With r2SCAN, we obtain for Zn2Ga [Cmcm] a Re(ε) at 633 nm of -28 and an ε2 at 633 nm of 35.
Calculations on YSc₂Au₄Si₄ [Immm] with r2SCAN yield a Re(ε) at 633 nm of 9.0 and an ε2 at 633 nm of 23.